1. MnInAlTe4 in I-4: r²SCAN+rVV10 unit cell volume 464.2 Å³, number of formula units Z 2, volume per atom 33.16 Å³
2. orthorhombic Sc2NpPuO8 in Cmmm, no. 65: DFT-r2SCAN cell volume V 319.4 Å³, number of formula units Z 2, volume per atom 13.31 Å³
3. rhombohedral ScInAl2O6 in R3, no. 146: SevenNet-0 (machine-learned potential) unit cell volume (hexagonal axes, Z = 3) 309.5 Å³, volume per atom 10.32 Å³
4. Li3In in I4/mmm: rev-vdW-DF2 cell volume (8 atoms) 148.5 Å³
5. CuIrO4 in Cmmm: DFT-r2SCAN volume of the conventional unit cell (Z = 2) 122.8 Å³, volume per atom 10.23 Å³
6. tetragonal TiCuAu in I4mm, no. 107: DFT-PBEsol volume of the unit cell (Z = 2) 88.35 Å³, volume per atom 14.73 Å³
7. monoclinic YZrRe2Os2 in C2/m, no. 12: DFT-r2SCAN volume of the conventional unit cell (24 atoms) 422.9 Å³
8. triclinic Au3SbSe4 in P-1, no. 2: r²SCAN+rVV10 conventional cell volume 392.3 Å³, number of atoms in the cell 16